First-principles data

[r2SCAN meta-GGA] NbCoNiZn (F-43m): interband part of Im ε(ω) at a photon energy of 3 eV = 27, interband part of Im ε(ω) at a photon energy of 5 eV = 7.7
[r2SCAN meta-GGA] hexagonal Zr3Ni2Zn3 (P-62m, #189): ω_p = 3.90 eV, rms Fermi velocity ⟨v_F²⟩^(1/2) = 3.37 ×10⁵ m/s, ρ_0λ product = 11.5 ×10⁻¹⁶ Ω m², minimum plasma frequency = 3.06 eV, largest principal value of ω_p = 5.17 eV, resistivity–mean free path product along the best axis = 6.66 ×10⁻¹⁶ Ω m²
[r2SCAN meta-GGA] orthorhombic Zr5Sn2Si2 (Cmce, #64): interband part of Im ε(ω) at a photon energy of 3 eV = 14, interband part of Im ε(ω) at a photon energy of 5 eV = 9.9
[HSE06 + SOC] rhombohedral ScHCl (R-3m, #166), electrons: 900 K Seebeck coefficient when doped to 1e+18 carriers per cubic centimeter = -33 μV/K, 900 K Seebeck coefficient when doped to 1e+19 carriers per cubic centimeter = -33 μV/K, 900 K Seebeck coefficient when doped to 1e+20 carriers per cubic centimeter = -37 μV/K, 900 K Seebeck coefficient when doped to 1e+21 carriers per cubic centimeter = -60 μV/K
[PET-OMat-S (machine-learned potential)] cubic Ca2ZnGa (Fm-3m, #225), with the lattice vectors of Ca2AuGa: lowest q = 0 optical phonon frequency ν_opt (minus sign if imaginary) = 69.84 cm⁻¹
[r2SCAN meta-GGA] orthorhombic ordered HfGa0.75Al0.25 (Pmm2, #25): electric field gradient V_zz at Al = 0.85 ×10²¹ V/m², EFG asymmetry (Al) = 0.31, absolute value of the nuclear quadrupole coupling constant of aluminum = 3.02 MHz, position of the highest-frequency peak in the aluminum NQR spectrum = 0.889 MHz
[r2SCAN meta-GGA] CaFe2O4-type magnesium aluminate: average linear thermal expansion coefficient at 200 K = 6.6 ×10⁻⁶ K⁻¹, average linear thermal expansion coefficient at 300 K = 8.8 ×10⁻⁶ K⁻¹, average linear thermal expansion coefficient at 400 K = 10.0 ×10⁻⁶ K⁻¹, average linear thermal expansion coefficient at 500 K = 10.6 ×10⁻⁶ K⁻¹, average linear thermal expansion coefficient at 700 K = 11.3 ×10⁻⁶ K⁻¹, average linear thermal expansion coefficient at 1000 K = 11.6 ×10⁻⁶ K⁻¹ [measured: MgAl2O4 (spinel, Fd-3m): linear thermal expansion coefficient 9 10⁻⁶/K (nominal average)]
[r2SCAN meta-GGA] orthorhombic cadmium peroxide (Pbca, #61): volume = 12.6 Å³ per atom
[HSE06 hybrid DFT] monoclinic C2H3O7PU (P21/c, #14), O 1s core level: binding energy E_B (E_VBM = 0) = 528.01 eV
[r2SCAN meta-GGA] La8RhAg2 (C2/m): La-5d N(E_F) per eV per La atom = 0.97, La-4f N(E_F) per eV per La atom = 0.11, Rh-4d N(E_F) per eV per Rh atom = 0.34, Ag-4d N(E_F) per eV per Ag atom = 0.049
[DFT (PBEsol)] SrZnSi (Pnma): theoretical density = 4.724 g cm⁻³, average nearest-neighbor distance ⟨d_NN⟩ = 2.761 Å, a = 7.571 Å, length of lattice vector b = 4.485 Å, length of lattice vector c = 7.499 Å, average of the 4 shortest interatomic distances from the Zn site = 2.659 Å [measured: SrZnSi (Ni2In type, P63/mmc): density 4.13 g/cm³ (direct density measurement)]
[DFT (PBEsol)] rhombohedral Cd2Zn2SSe3 (R3m, #160): m_h* (harmonic average over directions) = 0.206 mₑ